Simulation summary

Zn4Se3Te [Pmm2] by PET-OMat-S (machine-learned potential) => average volume per atom 25.0 Å^3/atom
Cs₂Na [P4₂/mnm, No. 136] by r²SCAN => average volume per atom 103.9 Å^3/atom
Ni₂MnV₃(PO₄)₆ [P1, No. 1] by r2SCAN+U => average volume per atom 11.8 Å^3/atom
Zn(OH)₂·H₂O [Cc, No. 9] by r²SCAN => average volume per atom 8.9 Å^3/atom
FeRh₅Ga₄ [P4/mmm, No. 123] by r²SCAN => average volume per atom 13.5 Å^3/atom
Ag5Sn2 [P4/mmm] by optB86b-vdW => average volume per atom 20.4 Å^3/atom
MgIn2GeO6 [R3] by r²SCAN => average volume per atom 11.0 Å^3/atom
Ru3Se5F2 [Pmma] by r2SCAN+rVV10 => average volume per atom 18.7 Å^3/atom
Zn2SeTe [R3m] by LDA => average volume per atom 24.5 Å^3/atom
MgWCo4Ga2 [P4/mmm] by MACE-MPA-0 (machine-learned potential) => average volume per atom 12.7 Å^3/atom
Mg₅AgZn₄ [P4/mmm, No. 123] by r²SCAN => average volume per atom 17.5 Å^3/atom
Sc₂Nb₃Cu [P4/mmm, No. 123] by r²SCAN => average volume per atom 18.6 Å^3/atom